DFT results

1. NaAlSSe in R3m: SevenNet-0 (machine-learned potential) (remark: without LO-TO splitting) ω$_{max}$(Γ) 377 1/cm
2. Sr$_{2}$Ca$_{4}$TeSe$_{5}$ in C2: HSE (remark: without LO-TO splitting) ω$_{max}$(Γ) 227 1/cm